We ran DFT-PBEsol on Ni5In [#12] and found that its average of the 12 shortest interatomic distances from the Ni site is 2.551 Å.